First-principles data

| Crystal | Space group | Theory | Result |
|---|---|---|---|
| Tl2NbI4Br2 | C2/m | r2SCAN+rVV10 | size of the spin moment per niobium atom with spin-orbit interaction included 0.65 Bohr magnetons |
| TaVSe4 | C2/m | r2SCAN+rVV10 | size of the spin moment per vanadium atom with spin-orbit interaction included 1.58 Bohr magnetons |
| LiAc3Co2O9 | P-3m1 | r2SCAN+U | size of the spin moment per cobalt atom with spin-orbit interaction included 1.03 Bohr magnetons |
| Rb3Pb2NpS6 | C2/m | r2SCAN+rVV10 | size of the spin moment per neptunium atom with spin-orbit interaction included 2.22 Bohr magnetons |
| GdAu | Pm-3m | r2SCAN meta-GGA | size of the spin moment per gadolinium atom with spin-orbit interaction included 7.15 Bohr magnetons |
| CsUVBr6 | P312 | r2SCAN+U+rVV10 | size of the spin moment per uranium atom with spin-orbit interaction included 2.66 Bohr magnetons; size of the spin moment per vanadium atom with spin-orbit interaction included 2.60 Bohr magnetons; net spin moment μS from a spin-orbit calculation 5.90 μB per formula unit |
| PbPaWO6 | P-31c | r2SCAN meta-GGA | size of the spin moment per protactinium atom with spin-orbit interaction included 0.14 Bohr magnetons; size of the spin moment per tungsten atom with spin-orbit interaction included 0.33 Bohr magnetons; net spin moment μS from a spin-orbit calculation 0.92 μB per formula unit |
| Fe6CoIr5 | Immm | r2SCAN meta-GGA | size of the spin moment per iron atom with spin-orbit interaction included 3.32 Bohr magnetons; size of the spin moment per cobalt atom with spin-orbit interaction included 2.10 Bohr magnetons; size of the spin moment per iridium atom with spin-orbit interaction included 0.96 Bohr magnetons; net spin moment μS from a spin-orbit calculation 26.30 μB per formula unit |
| Na2NpSbSe4 | P2/m | r2SCAN+rVV10 | size of the spin moment per neptunium atom with spin-orbit interaction included 3.57 Bohr magnetons |
| CrRh6Ir2 | C2/m | r2SCAN meta-GGA | size of the spin moment per chromium atom with spin-orbit interaction included 2.45 Bohr magnetons; size of the spin moment per rhodium atom with spin-orbit interaction included 0.08 Bohr magnetons; size of the spin moment per iridium atom with spin-orbit interaction included 0.16 Bohr magnetons |
| Hf2FeCo | P4/mmm | r2SCAN meta-GGA | size of the spin moment per hafnium atom with spin-orbit interaction included 0.27 Bohr magnetons; size of the spin moment per iron atom with spin-orbit interaction included 1.17 Bohr magnetons; size of the spin moment per cobalt atom with spin-orbit interaction included 1.28 Bohr magnetons; net spin moment μS from a spin-orbit calculation 1.17 μB per formula unit |
| MgMnSn | P4/nmm | r2SCAN meta-GGA | size of the spin moment per manganese atom with spin-orbit interaction included 3.88 Bohr magnetons |
| FeRu4Ir7 | P-1 | r2SCAN meta-GGA | size of the spin moment per iron atom with spin-orbit interaction included 3.14 Bohr magnetons |
| GaTi2Te4 | C2/m | r2SCAN+rVV10 | size of the spin moment per titanium atom with spin-orbit interaction included 0.73 Bohr magnetons |
| BiSc2NpO8 | Cmmm | r2SCAN meta-GGA | size of the spin moment per neptunium atom with spin-orbit interaction included 0.99 Bohr magnetons |
| K3PaPu3Se8 | R-3m | r2SCAN+rVV10 | size of the spin moment per protactinium atom with spin-orbit interaction included 0.83 Bohr magnetons; size of the spin moment per plutonium atom with spin-orbit interaction included 4.67 Bohr magnetons; net spin moment μS from a spin-orbit calculation 15.50 μB per formula unit |
| Sr3Fe2OsO9 | P-3m1 | r2SCAN+U | size of the spin moment per iron atom with spin-orbit interaction included 3.84 Bohr magnetons; size of the spin moment per osmium atom with spin-orbit interaction included 0.79 Bohr magnetons |
| Li3Ba2USe6 | C2/m | r2SCAN+rVV10 | size of the spin moment per uranium atom with spin-orbit interaction included 1.22 Bohr magnetons |
| PuNi2GeH | Cmcm | r2SCAN meta-GGA | size of the spin moment per plutonium atom with spin-orbit interaction included 4.41 Bohr magnetons |
| HfTiCuZn | F-43m | r2SCAN meta-GGA | size of the spin moment per titanium atom with spin-orbit interaction included 0.96 Bohr magnetons |
| LuAm2TaO6 | P21/c | r2SCAN meta-GGA | size of the spin moment per americium atom with spin-orbit interaction included 5.91 Bohr magnetons |
| Hf6Co5Ru | Immm | r2SCAN meta-GGA | size of the spin moment per hafnium atom with spin-orbit interaction included 0.16 Bohr magnetons; size of the spin moment per cobalt atom with spin-orbit interaction included 1.43 Bohr magnetons; size of the spin moment per ruthenium atom with spin-orbit interaction included 0.26 Bohr magnetons; net spin moment μS from a spin-orbit calculation 4.93 μB per formula unit |
| Rb3U3Ge2O13 | P-62c | r2SCAN+U | size of the spin moment per uranium atom with spin-orbit interaction included 0.84 Bohr magnetons |
| CoCm7Cl12 | R-3 | r2SCAN+U+rVV10 | size of the spin moment per cobalt atom with spin-orbit interaction included 0.89 Bohr magnetons |